First-principles data

Crystal; Symmetry; Functional; Hole conductivity effective mass (directional harmonic mean) [m₀]
Cs2AuP; Cmcm; SG4; 0.693